4H-Ge in P63/mmc, Se on Ge's site | the study of a defect in HSE06 (with r2SCAN's lattice and size correction) | donor ionisation energy EC − ED calculated with HSE06: 0.18 eV | HSE06 trap depth of the deepest defect level, relative to the nearest band edge: 0.18 eV
LaZnInSe3 in Cmcm | r2SCAN+SOC | spin-splitting energy ΔE (VB): 0.00 meV | α (VB spin splitting): 0.00 eV Å | spin splitting of the conduction band: 0.00 meV | linear spin-splitting coefficient of the conduction band: 0.00 eV Å
tetradymite-type Sb₂SeTe₂ in R-3m, #166, +2.25% shear strain between [1-100] and [0001] | r2SCAN+D3(BJ) | wavenumber of the lowest-lying optical phonon at the Brillouin zone centre (negative if imaginary): 43.60 1/cm
Sr₂SnS₅ (041) surface in P2₁2₁2, #18, 2 S (out of SnS₅) termination above Sr₄S₃, 2 S, SnS₃ (out of SnS₅) and Sn | r2SCAN | surface energy σ: 0.45 J/m^2